Simulation summary

LDA run on TaOs2 [I41/amd], compare: mixture finished: V0 (LDA) = 14.85 A^3/atom, energy of formation ΔEf (DFT-LDA) = -0.181 eV atom⁻¹